DFT-PBEsol run on Al2 C1 F1 Hf4 (space group No. 164) finished: unit-cell volume = 130.6 Å³, number of formula units Z = 1, volume per atom = 16.33 Å³